First-principles data

formula & space group & theory & result \\
\hline
AsGeP₂Sn₂ & Fmm2 & r2SCAN meta-GGA & shear modulus 40.4 GPa; Young's modulus 101 GPa; Poisson ratio 0.25; density 5.68 g/cm³; hydrostatic bulk modulus 65.0 GPa; universal anisotropy index 1.6 \\
titanium aluminum silicide Ti₂AlSi₃ & Amm2 & r2SCAN meta-GGA & shear modulus 108 GPa; Young's modulus 256 GPa \\
Y-Zn-Ga compound Y₃Zn₂Ga₄ & C2/m & r2SCAN meta-GGA & shear modulus 56.8 GPa; Young's modulus 137 GPa; Poisson ratio 0.21; density 6.17 g/cm³; hydrostatic bulk modulus 74.5 GPa; universal anisotropy index 1.0 \\
Ca-Cu-In compound CaCu₆In₆ & Immm & r2SCAN meta-GGA & shear modulus 48 GPa; Young's modulus 122 GPa \\